Simulation summary

Compound & Space group & Theory & Result \\
\hline
YTiZrIr2 & I-4m2 & r2SCAN & volume of the conventional unit cell (Z = 2) 206.8 Å³; volume per atom 20.68 Å³ \\
Br2ILi & R-3m, No. 166 & r2SCAN & volume of the conventional unit cell (hexagonal axes) 378.2 Å³; number of atoms in the cell 12 \\